DFT results

Formula	Symmetry	System	Theory	Remark	Result
Bi2CuO6Sb	P2_1/c	electron self-trapping	r²SCAN	-	self-trapping energy EST 0.39 eV; level position below the CBM 1.59 eV; distortion energy E_dist 1.20 eV
monoclinic RbTaO3	C2/m	self-trapped electron	r²SCAN	-	self-trapping energy EST 0.36 eV; level position below the CBM 1.19 eV; distortion energy E_dist 0.83 eV
CdCu2GeSe3Te	Cm	electron self-trapping	r2SCAN+rVV10	no self-trapped carrier was found	self-trapping energy EST 0.00 eV
trirutile-type MgO6Ta2	-	electron self-trapping	r²SCAN	-	self-trapping energy EST 0.30 eV; level position below the CBM 1.51 eV; distortion energy E_dist 1.21 eV